{"formula": "Cs6NaSbTe", "sg": "P-6, #174", "xc": "GGA-PBE", "density [g/cm³]": 3.20, "cohesive energy [eV/atom]": 1.66}
{"formula": "ZnTe", "case": "-3.6% biaxial strain in the (001) plane", "xc": "GW (G0W0 from PBE)", "calculated band gap [eV]": 2.31, "experiment": "unstrained ZnTe (F-43m): band gap = 2.2 eV (approximate)"}
{"formula": "Sn2TeCl2", "sg": "C2/m", "xc": "r2SCAN+rVV10", "calculated band gap [eV]": 1.52}
{"formula": "WV2", "sg": "Fd-3m, #227", "xc": "GGA-PBE", "lowest optical phonon at the zone centre (negative if imaginary) [cm⁻¹]": 143.9}
{"formula": "CaI2", "sg": "Pnnm", "xc": "GGA-PBE", "hole mass (harmonic mean over directions) [m_e]": 0.958}
{"formula": "YNi2Be3", "sg": "P6/mmm", "xc": "r²SCAN", "shear modulus [GPa]": 63, "Young's modulus [GPa]": 164}
{"formula": "hcp Re", "sg": "P63/mmc, #194", "xc": "GGA-PBE", "mean Fermi velocity [10⁵ m/s]": 5.396}
{"formula": "ordered ScSbS1.5Te1.5", "sg": "Cm, #8", "xc": "GGA-PBEsol", "hole mass (harmonic mean over directions) [m_e]": 0.258}
{"formula": "Ca2RhH5", "sg": "P4/mmm, #123", "xc": "r²SCAN", "magnetic moment [μB per atom]": 0.08}
{"formula": "C", "sg": "Fd-3m", "case": "-2% biaxial strain in the (001) plane", "xc": "HSE06@PBE", "calculated band gap [eV]": 5.02, "experiment": "C (diamond, Fd-3m): band gap = 5.45 eV (undoped)"}
{"formula": "HfZrCO", "sg": "P4/mmm, #123", "case": "on the lattice of HfZrCN", "xc": "PBE+SOC", "density of states within about 0.2 eV of the Fermi level [states/eV per atom]": 0.349, "mean Fermi velocity [10⁵ m/s]": 7.598}
{"formula": "delafossite CuInO2", "sg": "R-3m, #166", "xc": "GGA-PBEsol", "electron effective mass [electron masses]": 0.49}
{"formula": "ordered ScBr2.5Cl0.5", "sg": "Cm, #8", "xc": "r2SCAN+D4", "formation energy [eV per atom]": -2.05}
{"formula": "VCr2Si6", "sg": "I4/mmm, #139", "xc": "GGA-PBE", "volume [Å³ per atom]": 12.2}
{"formula": "perovskite RbUO3", "xc": "r²SCAN", "magnetic moment [μB per atom]": 0.00}
{"formula": "K2Hg3Sn2F12", "sg": "C2/m, #12", "case": "window: 120 400", "xc": "r2SCAN+rVV10", "strongest Raman line between 120 and 400 cm⁻¹ [cm⁻¹]": 132, "scattering efficiency of the strongest Raman line between 120 and 400 cm⁻¹ [10⁻⁹ per cm and steradian]": 283.4, "scattering efficiency of all the Raman lines between 120 and 400 cm⁻¹, longitudinal ones aside [10⁻⁹ per cm and steradian]": 406.8, "share of the strongest Raman line between 120 and 400 cm⁻¹ in the spectrum's area [%]": 31, "highest vibration at Γ, without the longitudinal shift [cm⁻¹]": 590}